DFT results

orthorhombic Sr6AgZn5 (Cmmm, No. 65) was studied in DFT-r2SCAN, where its formation energy from the elements equals -0.17 eV per atom. tetragonal Mg4RhCu (I422, No. 97) was studied in DFT-r2SCAN, where its Mg–Cu nearest-neighbor distance equals 2.69 Å and its Mg–Rh nearest-neighbor distance equals 2.69 Å. Within DFT-r2SCAN, Ga5Al3N6As2 (Cm) is found to have a mean atomic volume of 13.4 Å^3/atom. trigonal CoNi4Al5 (P3m1, No. 156) was studied in DFT-PBEsol, where its magnetic moment equals 0.11 Bohr magnetons per atom. orthorhombic InSn2Te3 (Immm, No. 71) was studied in r2SCAN+rVV10, where its color coordinate L* equals 86, its colour parameter a* equals -1, its b* equals 4 and its CIELAB chroma C* equals 4. Within DFT-r2SCAN, tetragonal LiCaPaF8 (I-4, No. 82) is found to have an avg. Bader vol. (Li) of 3.2 Å3, an avg. Bader vol. (Ca) of 11.4 Å3, an avg. Bader vol. (Pa) of 14.3 Å3 and an avg. Bader vol. (F) of 15.2 Å3. tetragonal MnFeSi2 (P4/mmm, No. 123) was studied in r2SCAN + spin-orbit coupling, where its magnetocrystalline anisotropy K equals -0.036 MJ/m³, its magneto-crystalline anisotropy energy E_MCA equals -0.0093 meV per magnetic atom and its spin magnetisation equals 0.19 T. Within DFT-r2SCAN, the (110) surface of beta-MgPd3 (Pm-3m) is found to have a work function Φ of 4.47 eV. orthorhombic V2O3F (Imma, No. 74) was studied in r2SCAN+U, where its mean atomic volume equals 10.5 Å^3/atom. P-type conduction in cesium silver bismuth chloride double perovskite (Fm-3m, No. 225) was studied in r2SCAN + spin-orbit coupling, where its thermopower S with 1e+18 carriers/cm³ at 300 K equals 521 μV/K, its thermopower S with 1e+19 carriers/cm³ at 300 K equals 326 μV/K, its thermopower S with 1e+20 carriers/cm³ at 300 K equals 155 μV/K and its thermopower S with 1e+21 carriers/cm³ at 300 K equals 31 μV/K. monoclinic CuZnCoF6 (C2/c, No. 15) was studied in r2SCAN+U, where its mean force-constant self-term for Cu equals 197 N/m, its mean force-constant self-term for Zn equals 184 N/m, its mean force-constant self-term for Co equals 219 N/m and its mean force-constant self-term for F equals 112 N/m. WPd2Cu (P4/mmm) was studied in DFT-r2SCAN, where its principal EFG component Vzz at the W site equals 2.89 ×10²¹ V/m², its asymmetry parameter of the electric field gradient at W equals 0.00, its principal EFG component Vzz at the Pd site equals 0.09 ×10²¹ V/m², its asymmetry parameter of the electric field gradient at Pd equals 0.00, its Pd NQCC (absolute value) equals 1.46 MHz and its highest NQR transition frequency for Pd equals 0.438 MHz. Within DFT-r2SCAN, scheelite-type rubidium perrhenate is found to have a Re NQCC (absolute value) of 130 MHz, a highest NQR transition frequency for Re of 38.9 MHz, a principal EFG component Vzz at the O site of 2.81 ×10²¹ V/m², an asymmetry parameter of the electric field gradient at O of 0.13, an O NQCC (absolute value) of 1.74 MHz and a highest NQR transition frequency for O of 0.520 MHz. SrNp2N4 (I41/amd) was studied in DFT-r2SCAN, where its local magnetic moment on Np equals 1.77 μ_B and its local magnetic moment on N equals -0.13 μ_B. Within DFT-r2SCAN, Ba3Sr2Ag3 (Cmcm) is found to have a formation energy from the elements of -0.18 eV per atom. orthorhombic ordered Ba0.5Sr0.5ZrO3 (Cmmm, No. 65) was studied in DFT-r2SCAN, where its K0 equals 157 GPa. rhombohedral VRuCoSi3 (R3m, No. 160) (at 12 GPa) was studied in SevenNet-l3i5 (machine-learned potential), where its mean atomic volume equals 13.2 Å^3/atom. Within SevenNet-0 (machine-learned potential), TlInCl3 (R3) is found to have an elastic modulus C44 of 4.83 GPa, an isotropic Poisson ratio (VRH) of 0.410, a longitudinal wave velocity of the polycrystalline aggregate of 2.408 km/s, a polycrystalline transverse sound velocity of 0.941 km/s and a θD from the mean sound velocity of 98.63 K. rhombohedral Nb3Mo3PbGe (R3, No. 146) was studied in HSEsol+SOC, where its calculated energy band gap equals 0.00 eV. a (0001)-oriented trigonal LiCaTeI surface (P-3m1, No. 164) (against: InP) was studied in r2SCAN+rVV10, where its E_vac − E_VBM (semilocal DFT) equals 6.22 eV and its surface semi-local DFT electron affinity (EA) equals 3.07 eV. Within DFT-r2SCAN, orthorhombic La2InSn (Amm2, No. 38) is found to have an In 5p PDOS per atom integrated over occupied states of 2.2, a band center ε_5p − EF of occupied In states of -1.61 eV, a Sn 5s PDOS per atom integrated over occupied states of 1.3, a band center ε_5s − EF of occupied Sn states of -7.25 eV, a Sn 5p PDOS per atom integrated over occupied states of 2.9 and a band center ε_5p − EF of occupied Sn states of -1.92 eV. rhombohedral LaAl3H12 (R-3m, No. 166) was studied in DFT-r2SCAN, where its distance to the convex hull equals 50 meV per atom, its cohesion energy equals 2.87 eV per atom and its ρ equals 1.95 g/cm3. tetragonal CaNiO2 (P4/mmm, No. 123) was studied in DFT-r2SCAN, where its mean atomic volume equals 11.4 Å^3/atom. Within DFT-r2SCAN, chlorspodiosite (Ca2(PO4)Cl) is found to have a me* of 0.57 m₀. double perovskite Ca2AlTaO6 was studied in DFT-HSE06, where its calculated energy band gap equals 5.91 eV. Within HSE12s, a (001)-oriented L-Mg2NF surface (10.0 Å film) is found to have an E_vac − E_CBM of 1.64 eV. hexagonal HfNb2C3 (P63mc, No. 186) (no spin) was studied in DFT-r2SCAN, where its formation energy from the elements equals -0.80 eV per atom. Within DFT-r2SCAN, orthorhombic Nb3Co4B7 (Cmcm, No. 63) is found to have a formation energy from the elements of -0.57 eV per atom. Within DFT-r2SCAN, orthorhombic Ba3ThF10 (Cmcm, No. 63) is found to have a r2SCAN gap without SOC of 7.42 eV. Within DFT-r2SCAN, hexagonal GaAl2As3 (P63mc, No. 186) is found to have a lowest zone-center optical phonon frequency (negative if imaginary) of 41.12 cm-1, an isotropic average of the lattice thermal conductivity tensor at 300 K of 43.41 W m-1 K-1, a lattice contribution to the thermal conductivity normal to the c axis at 300 K of 49.48 W m-1 K-1, a κph ∥ c at 300 K of 31.27 W m-1 K-1 and a mean κ_lat of the monoisotopic crystal at T = 300 K of 43.99 W m-1 K-1. tetragonal La8PdGe5 (I-4, No. 82) was studied in DFT-r2SCAN, where its ωp equals 0.60 eV, its rms Fermi velocity ⟨v_F²⟩^(1/2) equals 1.35 ×10⁵ m/s, its product of electrical resistivity ρ and carrier mean free path λ equals 198 ×10⁻¹⁶ Ω m², its ωp,min equals 0.51 eV, its max. plasma freq. equals 0.64 eV and its resistivity–mean free path product along the best axis equals 170 ×10⁻¹⁶ Ω m². Within r2SCAN+rVV10, monoclinic LiTlSnBr4 (P21/m, No. 11) is found to have a calculated energy band gap of 2.83 eV.